First-principles data

V4CuNi3 (Fmm2) was studied in DFT-r2SCAN, where its average distance from Cu to its 12 nearest neighbors equals 2.551 angstrom.